Computed values

Within r²SCAN, cubic Ba2CdO6U (Fm-3m, no. 225) is found to have an E_hull of 20 meV/atom, a cohesion energy of 5.72 eV atom⁻¹, a density of 7.40 g/cm3 and a formation energy E_f calculated with spin–orbit coupling (SOC) of -2.980 eV atom⁻¹.

LiAuGa2Te4 (I-4) was studied in r2SCAN+rVV10, where its E_hull equals 24 meV/atom, its cohesion energy equals 3.16 eV atom⁻¹, its density equals 6.04 g/cm3 and its formation energy E_f calculated with spin–orbit coupling (SOC) equals -0.456 eV atom⁻¹.

C12H12BIN8Pb (P-1) was studied in r2SCAN+rVV10, where its E_hull equals 168 meV/atom, its cohesion energy equals 4.97 eV atom⁻¹, its density equals 2.45 g/cm3 and its formation energy E_f calculated with spin–orbit coupling (SOC) equals -0.114 eV atom⁻¹.

Na4CoPd3O8 (C2/m) was studied in r2SCAN+U, where its E_hull equals 88 meV/atom and its density equals 5.42 g/cm3.

orthorhombic Cs4P2Se6·4H2O (Pnnm, no. 58) was studied in r²SCAN, where its E_hull equals 0.0 meV/atom, its cohesion energy equals 3.31 eV atom⁻¹ and its density equals 3.74 g/cm3.

triclinic Si2C2H3Cl5 (P-1, no. 2) was studied in r2SCAN+rVV10, where its E_hull equals 32 meV/atom, its cohesion energy equals 4.10 eV atom⁻¹ and its density equals 1.96 g/cm3.

Within r2SCAN+rVV10, tetragonal Br4K2Te (I4/mmm, no. 139) is found to have an E_hull of 45 meV/atom, a cohesion energy of 2.73 eV atom⁻¹, a density of 3.62 g/cm3 and a formation energy E_f calculated with spin–orbit coupling (SOC) of -1.261 eV atom⁻¹.

Within r²SCAN, Ba3Bi2TeO9 (P-3c1) is found to have an E_hull of 0.0 meV/atom, a cohesion energy of 4.67 eV atom⁻¹, a density of 7.39 g/cm3 and a formation energy E_f calculated with spin–orbit coupling (SOC) of -2.032 eV atom⁻¹.

BaV2F12 (C2) was studied in r2SCAN+rVV10, where its E_hull equals 0.0 meV/atom, its cohesion energy equals 4.79 eV atom⁻¹ and its density equals 3.69 g/cm3.

monoclinic B2Ba2PbS6 (C2/m, no. 12) was studied in r2SCAN+rVV10, where its E_hull equals 50 meV/atom, its cohesion energy equals 4.80 eV atom⁻¹, its density equals 4.27 g/cm3 and its formation energy E_f calculated with spin–orbit coupling (SOC) equals -1.262 eV atom⁻¹.

BeCl2·4H2O (P21/c) was studied in r2SCAN+rVV10, where its E_hull equals 0.0 meV/atom, its cohesion energy equals 3.74 eV atom⁻¹ and its density equals 1.58 g/cm3.

monoclinic C2O6RbSm (C2/c, no. 15) was studied in r²SCAN (remark: 4f levels left out), where its E_hull equals 0.0 meV/atom and its density equals 4.19 g/cm3.

Within r2SCAN+rVV10, monoclinic Cs4O5Sb2 (Cm, no. 8) is found to have an E_hull of 11 meV/atom, a cohesion energy of 3.78 eV atom⁻¹, a density of 4.90 g/cm3 and a formation energy E_f calculated with spin–orbit coupling (SOC) of -1.692 eV atom⁻¹.

monoclinic Br4InNa2Rb (P2/m, no. 10) was studied in r2SCAN+rVV10, where its E_hull equals 44 meV/atom, its cohesion energy equals 3.00 eV atom⁻¹ and its density equals 3.77 g/cm3.

Within r²SCAN, orthorhombic NaP2S6Sc (Fdd2, no. 43) is found to have an E_hull of 0.0 meV/atom, a cohesion energy of 3.98 eV atom⁻¹ and a density of 2.11 g/cm3.

trigonal I7PoSc3 (P3m1, no. 156) was studied in r2SCAN+rVV10, where its E_hull equals 8 meV/atom, its cohesion energy equals 3.68 eV atom⁻¹, its density equals 5.08 g/cm3 and its formation energy E_f calculated with spin–orbit coupling (SOC) equals -1.348 eV atom⁻¹.

Ca2Ge (Pnma) was studied in r²SCAN, where its E_hull equals 0.0 meV/atom, its cohesion energy equals 3.41 eV atom⁻¹ and its density equals 3.04 g/cm3.

Within r²SCAN, monoclinic AuKO8Se2 (C2/m, no. 12) is found to have an E_hull of 0.0 meV/atom, a cohesion energy of 3.46 eV atom⁻¹, a density of 4.81 g/cm3 and a formation energy E_f calculated with spin–orbit coupling (SOC) of -0.790 eV atom⁻¹.

CuSe2Br6 (P-1) was studied in r2SCAN+rVV10, where its E_hull equals 24 meV/atom, its cohesion energy equals 2.25 eV atom⁻¹ and its density equals 4.43 g/cm3.

monoclinic AuF5Pb (C2/c, no. 15) was studied in r2SCAN+rVV10, where its E_hull equals 41 meV/atom, its cohesion energy equals 3.41 eV atom⁻¹, its density equals 7.13 g/cm3 and its formation energy E_f calculated with spin–orbit coupling (SOC) equals -1.755 eV atom⁻¹.

Within r2SCAN+U, rhombohedral CrO12Rb2U3 (R-3m, no. 166) is found to have an E_hull of 91 meV/atom and a density of 6.03 g/cm3.

monoclinic AgCl8Na2U (P2/m, no. 10) was studied in r2SCAN+U, where its E_hull equals 47 meV/atom and its density equals 3.28 g/cm3.

tetragonal CaO8PuV2 (I-4m2, no. 119) was studied in r2SCAN+U, where its E_hull equals 0.0 meV/atom and its density equals 5.23 g/cm3.

Within r2SCAN+rVV10, triclinic In2MnS3Se (P1, no. 1) is found to have an E_hull of 48 meV/atom, a cohesion energy of 3.77 eV atom⁻¹ and a density of 4.31 g/cm3. Experimentally, In2MnS3Se (spinel, Fd-3m) has a density of 4.73 g/cm³ (hydrostatic weighing).